[r²SCAN] barium metaniobate (space group C2/m, #12), at 600 kelvin: single-grain lattice thermal conductivity κl (a axis, 100 nm grain) = 1.5 W/m·K, κL along b in a single 100 nm grain = 2.5 W/m·K, lattice thermal conductivity along the c axis within a single 100 nm grain = 1.2 W/m·K
[r²SCAN] magnesium fluoride (space group I41/amd, #141), at 600 kelvin: single-grain lattice thermal conductivity κl (a axis, 100 nm grain) = 7.2 W/m·K, κL along b in a single 100 nm grain = 7.2 W/m·K, lattice thermal conductivity along the c axis within a single 100 nm grain = 3.9 W/m·K
[r²SCAN] Li8GeO6 (space group P63cm, #185), at 600 kelvin: single-grain lattice thermal conductivity κl (a axis, 100 nm grain) = 3.4 W/m·K, κL along b in a single 100 nm grain = 3.4 W/m·K, lattice thermal conductivity along the c axis within a single 100 nm grain = 3.1 W/m·K
[r²SCAN] Pd3(AsO4)2 (space group P-1, #2), at 600 kelvin: single-grain lattice thermal conductivity κl (a axis, 100 nm grain) = 3.7 W/m·K, κL along b in a single 100 nm grain = 2.0 W/m·K, lattice thermal conductivity along the c axis within a single 100 nm grain = 2.9 W/m·K
[r2SCAN+U] Co2InSnO6 (space group R3, #146), at 300 kelvin: single-grain lattice thermal conductivity κl (a axis, 100 nm grain) = 6.8 W/m·K, κL along b in a single 100 nm grain = 6.8 W/m·K, lattice thermal conductivity along the c axis within a single 100 nm grain = 6.3 W/m·K
[r²SCAN] beta-erbium disilicate, at 600 kelvin: single-grain lattice thermal conductivity κl (a axis, 100 nm grain) = 4.0 W/m·K, κL along b in a single 100 nm grain = 2.2 W/m·K, lattice thermal conductivity along the c axis within a single 100 nm grain = 2.9 W/m·K
[r²SCAN] MgPdTeO6 (space group P-31c, #163), at 600 kelvin: single-grain lattice thermal conductivity κl (a axis, 100 nm grain) = 7.2 W/m·K, κL along b in a single 100 nm grain = 7.2 W/m·K, lattice thermal conductivity along the c axis within a single 100 nm grain = 2.5 W/m·K
[r2SCAN+U] Fe4O3F5 (space group Cmcm), at 600 K: single-grain lattice thermal conductivity κl (a axis, 100 nm grain) = 2.7 W/m·K, κL along b in a single 100 nm grain = 3.7 W/m·K, lattice thermal conductivity along the c axis within a single 100 nm grain = 3.5 W/m·K